* CuFeI2Br2 (space group P1): r2SCAN+U+rVV10 shifted to the HSE06 gap refractive index extrapolated to infinite wavelength 2.35, electronic dielectric constant 5.53, refractive index at 589 nm 3.43, optical birefringence (λ → ∞) 0.182, Δn(589 nm) 0.927, direct absorption onset at α = 1 μm⁻¹ 1.96 eV
* Os(NH3)4(NO)Cl3 (space group I4mm): r2SCAN+rVV10 shifted to the HSE06 gap refractive index extrapolated to infinite wavelength 1.85, electronic dielectric constant 3.42, refractive index at 589 nm 1.90, optical birefringence (λ → ∞) 0.439, Δn(589 nm) 0.511, Vd 24
* La4O4Se2S (space group Amm2): r2SCAN shifted to the HSE06 gap refractive index extrapolated to infinite wavelength 2.49, electronic dielectric constant 6.20, refractive index at 589 nm 2.79, optical birefringence (λ → ∞) 0.746, Δn(589 nm) 1.283, direct absorption onset at α = 1 μm⁻¹ 2.65 eV
* Fe2RhBr8 (space group Cm): r2SCAN+U+rVV10 shifted to the HSE06 gap refractive index extrapolated to infinite wavelength 2.32, electronic dielectric constant 5.39, refractive index at 589 nm 2.73, optical birefringence (λ → ∞) 0.270, Δn(589 nm) 0.473, direct absorption onset at α = 1 μm⁻¹ 1.56 eV
* Cs2PaBr5Cl (space group I4mm): r2SCAN+rVV10 shifted to the HSE06 gap refractive index extrapolated to infinite wavelength 1.74, electronic dielectric constant 3.03, refractive index at 589 nm 1.77, optical birefringence (λ → ∞) 0.011, Δn(589 nm) 0.012, Vd 41
* K3Ga2(PO4)3 (space group Pna2_1): r2SCAN shifted to the HSE06 gap refractive index extrapolated to infinite wavelength 1.53, electronic dielectric constant 2.33, refractive index at 589 nm 1.54, optical birefringence (λ → ∞) 0.009, Δn(589 nm) 0.009, Vd 74
* CrCl3·6H2O (space group R-3c): r2SCAN+U+rVV10 shifted to the HSE06 gap refractive index extrapolated to infinite wavelength 1.60, electronic dielectric constant 2.57, refractive index at 589 nm 1.62, optical birefringence (λ → ∞) 0.078, Δn(589 nm) 0.082, Vd 48
* Rb3Pd2Br7 (space group I4/mmm): r2SCAN+rVV10 shifted to the HSE06 gap refractive index extrapolated to infinite wavelength 3.19, electronic dielectric constant 10.2, refractive index at 589 nm 2.50, optical birefringence (λ → ∞) 0.963, Δn(589 nm) 0.492, direct absorption onset at α = 1 μm⁻¹ 1.58 eV
* Lu3TaO7 (space group C222_1): r2SCAN shifted to the HSE06 gap refractive index extrapolated to infinite wavelength 2.02, electronic dielectric constant 4.06, refractive index at 589 nm 2.05, optical birefringence (λ → ∞) 0.060, Δn(589 nm) 0.066, Vd 43
* Cu2CdSnSe2S2 (space group Fmm2): r2SCAN shifted to the HSE06 gap refractive index extrapolated to infinite wavelength 3.02, electronic dielectric constant 9.12, refractive index at 589 nm 3.30, optical birefringence (λ → ∞) 0.210, Δn(589 nm) 0.320, direct absorption onset at α = 1 μm⁻¹ 0.89 eV
* ZrBr2Cl2 (space group P2/c): r2SCAN+rVV10 shifted to the HSE06 gap refractive index extrapolated to infinite wavelength 1.98, electronic dielectric constant 3.93, refractive index at 589 nm 2.05, optical birefringence (λ → ∞) 0.061, Δn(589 nm) 0.073, Vd 19
* Sn3PoS8 (space group R-3m): r2SCAN+rVV10 shifted to the HSE06 gap refractive index extrapolated to infinite wavelength 2.84, electronic dielectric constant 8.08, refractive index at 589 nm 3.18, optical birefringence (λ → ∞) 0.276, Δn(589 nm) 0.430, direct absorption onset at α = 1 μm⁻¹ 2.46 eV
* MgAl2Se4 (space group I-42m): r2SCAN+rVV10 shifted to the HSE06 gap refractive index extrapolated to infinite wavelength 2.28, electronic dielectric constant 5.18, refractive index at 589 nm 2.38, optical birefringence (λ → ∞) 0.015, Δn(589 nm) 0.022, Vd 17
* Li3RuH7 (space group P4_2/mnm): r2SCAN shifted to the HSE06 gap refractive index extrapolated to infinite wavelength 1.99, electronic dielectric constant 3.96, refractive index at 589 nm 2.04, optical birefringence (λ → ∞) 0.064, Δn(589 nm) 0.067, Vd 28
* Mg3HgO4 (space group Cmmm): r2SCAN shifted to the HSE06 gap refractive index extrapolated to infinite wavelength 1.99, electronic dielectric constant 3.94, refractive index at 589 nm 2.05, optical birefringence (λ → ∞) 0.076, Δn(589 nm) 0.100, direct absorption onset at α = 1 μm⁻¹ 3.07 eV
* MgAl4S7 (space group Pmn2_1): r2SCAN shifted to the HSE06 gap refractive index extrapolated to infinite wavelength 2.07, electronic dielectric constant 4.29, refractive index at 589 nm 2.14, optical birefringence (λ → ∞) 0.050, Δn(589 nm) 0.059, Vd 23